First-principles data

At the DFT-r2SCAN level, Ag₂CdZn₃Ga₂S₈ (P1, no. 1) shows an average vibrational frequency of the silver atoms of 73 cm-1, an average vibrational frequency of the cadmium atoms of 100 cm-1, an average vibrational frequency of the zinc atoms of 143 cm-1, an average vibrational frequency of the gallium atoms of 184 cm-1 and an average vibrational frequency of the sulfur atoms of 266 cm-1.
At the r2SCAN+U shifted to the HSE06 gap level, vanadium(IV) oxide (VO₂) (I4/m, no. 87) shows an ordinary-ray index of refraction at a wavelength of 589 nm of 2.47 and a refractive index at 589 nm for light polarized along c of 2.44. In experiments on VO2 (P21/c), the refractive index is 2.76 (at 3400 nm).
At the r2SCAN with HSE06 band edges level, TiP on 4H-SiC(0001) (remark: this method failed its lab check) shows a barrier height Φ_Bn of 0.93 eV and a barrier height Φ_Bp of 2.20 eV.
According to DFT-r2SCAN, Ag3ZrTe4 (Pm) has a magnetic moment per atom of 0.00 Bohr magnetons per atom.
According to r2SCAN with spin–orbit coupling, Pd(SO₄)₂ (C2/m, no. 12) (remark: The undoped crystal's own electrons and holes change the coefficient by 10 μV/K or more up to 10¹⁸ per cm³ at 900 K, and the second set's often at heavier doping and lower temperature too. Those values hang on the gap, and on giving electrons and holes the same relaxation time. r2SCAN usually makes a gap too narrow. HSE06 gives these bands a gap of 2.83 eV; The holes are so heavy that they may hop rather than move in bands, which the calculation assumes) has an intrinsic σ/τ at 900 K of 0.00053 ×10¹⁸ per Ω m s.
According to r2SCAN with spin–orbit coupling, Bi₂OS₂ (Cmc2₁, no. 36) (remark: The undoped crystal's own electrons and holes change the coefficient by 10 μV/K or more up to 10¹⁸ per cm³ at 900 K, and the second set's often at heavier doping and lower temperature too. Those values hang on the gap, and on giving electrons and holes the same relaxation time. r2SCAN usually makes a gap too narrow. HSE06 gives these bands a gap of 1.29 eV) has an intrinsic σ/τ at 600 K of 0.00025 ×10¹⁸ per Ω m s and an intrinsic σ/τ at 900 K of 0.011 ×10¹⁸ per Ω m s.
According to DFT-r2SCAN, YB₂C₂ (P4/mbm, no. 127) has a T_c using a Morel–Anderson pseudopotential μ* of 0.10 of 4.7 K and a T_c using a Morel–Anderson pseudopotential μ* of 0.16 of 1.4 K.
According to DFT-r2SCAN, Mg3Pd7Si4 (C2/m) has a width of the hyperbolic region of 0.00 eV and a mean imaginary part of the interband dielectric function from 800 to 2500 nm of 42.
According to DFT-r2SCAN, LaNi₂RhGa₄ (R3̄m, no. 166) has a volume-normalised absorption cross-section of a small spherical particle in water over 400–700 nm of 19 μm²/μm³ and a volume-normalised absorption cross-section of a small spherical particle in water over 700–1350 nm of 6.2 μm²/μm³.
According to DFT-r2SCAN, SrAuSn₂ (Cmcm, no. 63) (+1% [100] uniaxial strain) has a mean density of states in a window of roughly ±0.2 eV centred on E_F of 0.310 states/eV per atom, an elastic strain energy of 0.348 meV atom⁻¹ and a uniaxial stress (tension positive) of 0.433 GPa.
At the DFT-HSE06 level, Na₂Al₂Se₃S (P1, no. 1) shows an ω_max(Γ) of the simulation cell of 472.0 cm-1 and an enthalpy of mixing ΔH_mix from the C2/c end members NaAlSe₂ and NaAlS₂ of 1.953 meV atom⁻¹.
According to r2SCAN+rVV10, SrIn₂I₄ (C2/m, no. 12) has a magnitude of C_Q(In) of 23.1 MHz and a maximum indium nuclear quadrupole resonance (NQR) frequency of 3.54 MHz.
According to DFT-r2SCAN, HfZr₂Ni₃PdAs₄ (Pm, no. 6) has a ΔH_f of -0.83 eV/atom.
At the r2SCAN with spin–orbit coupling level, mobile electrons in BaCa₂As₂ (P3̄m1, no. 164) shows a Seebeck coefficient (1e+18 cm⁻³ doping, 600 K) of -624 μV/K, a Seebeck coefficient (1e+19 cm⁻³ doping, 600 K) of -426 μV/K, a Seebeck coefficient (1e+20 cm⁻³ doping, 600 K) of -234 μV/K and a Seebeck coefficient (1e+21 cm⁻³ doping, 600 K) of -81 μV/K.
According to DFT-r2SCAN, Heusler Au₂TiIn has a maximum local magnetic moment of 0.55 Bohr magnetons, a spontaneous magnetization of 0.00 T, a magnitude of the spin polarisation P at the Fermi energy of 0.00 % and a magnetic energy difference ΔE = E_other − E_FM (lowest-energy other order) of -8 meV per magnetic atom.
At the DFT-r2SCAN level, paradamite (Zn₂(AsO₄)(OH)) shows a convex hull distance ΔE_hull of 0.0 meV atom⁻¹, a cohesive energy per atom of 3.97 eV/atom and a density of 4.59 g/cm3. Measurements on it find a density of 4.595 g/cm³ (paradamite, calculated from X-ray cell).